Calculated properties

crystal	symmetry	system	theory	work function [eV]
(001)-oriented ScNbCo₂Bi₂ surface	Pmn2₁	outermost layer Co, subsurface NbBi	r²SCAN	3.52
Mg2Rh3Ge2	R-3m	(10-11) surface, 10.9 Å film	r²SCAN	4.18